DFT results

At the r2SCAN+rVV10 level, C9H6AuClN3PS3 (P-1) shows a computed band gap E_g of 3.2 eV.
According to HSE, Mg4Se3S (Pmn21) has a computed band gap E_g of 3.9 eV.
According to G0W0 with spin-orbit coupling, BaMg2S3 (Cmcm) has a computed band gap E_g of 4.0 eV.
According to HSE, CsIrF6 (P-1) has a computed band gap E_g of 2.0 eV.
According to HSE, Ca2Ge7O16 (P-4b2) has a computed band gap E_g of 5.1 eV. As measured, Ca2Ge7O16 (P-4b2) has an optical gap of 5.5 eV (powder, diffuse reflectance).
According to HSE, the (100) face of Pt5Cu4 (I4/mmm) (film 8.1 angstroms in thickness) has a computed band gap E_g of 0.0 eV.
According to r2SCAN+rVV10, RhPdAs (P4/nmm) has a computed band gap E_g of 0.0 eV.
At the HSE level, O3-type NaCrS2 (R-3m) shows a computed band gap E_g of 2.4 eV.
At the HSE level, ytterbium(II) bromide (Pnnm) (remark: 4f levels left out) shows a computed band gap E_g of 5.8 eV.
At the HSE level, MoB2O6 (Ibam) shows a computed band gap E_g of 4.0 eV.
According to HSE, Cs6InAs3 (P21/m) has a computed band gap E_g of 1.4 eV.
According to r2SCAN+rVV10, Ba3PdAs4 (Immm) has a computed band gap E_g of 0.0 eV.
According to r2SCAN+D3(BJ)-ATM, Y3PdAg2 (P4/mmm) has a computed band gap E_g of 0.0 eV.
At the r²SCAN level, CaScNiGa3 (I-4m2) shows a computed band gap E_g of 0.0 eV.
According to HSE, Zn2OF2 (Ibam) has a computed band gap E_g of 3.5 eV.
According to HSE, barium selenide (Pm-3m) has a computed band gap E_g of 2.0 eV. Experiment gives BaSe (phase not stated) a band gap of 3.42 eV (2 K, indirect, X-Γ).
According to r²SCAN, CdP (Pbca) (spin polarization neglected) has a computed band gap E_g of 0.8 eV.
According to G0W0 with spin-orbit coupling, gallium oxide (Cmc21) has a computed band gap E_g of 5.4 eV. Measurements on Ga2O3 (β, C2/m) find a band gap of 4.8 eV (298 K).
According to HSEsol, the (11-20) surface of V2CGe (P63/mmc) (5.9 Å film) has a computed band gap E_g of 0.0 eV. Experiment gives bulk V2CGe (MAX phase, P63/mmc) a band gap of 0 eV (a metal, no gap).
According to HSE, Rh2Co3Ni (C2/m) (+2% uniaxial strain along [001]) has a computed band gap E_g of 0.0 eV.
At the HSE level, EuCoOS (P63mc) shows a computed band gap E_g of 0.7 eV.
At the HSE level, CdZnO2 (P3m1) (+1% strain along [1-100], no Poisson relaxation) shows a computed band gap E_g of 1.3 eV.
According to HSE, La2IrS5 (Pbam) has a computed band gap E_g of 0.0 eV.
At the HSE level, TlGaGeF6 (C2) shows a computed band gap E_g of 5.6 eV.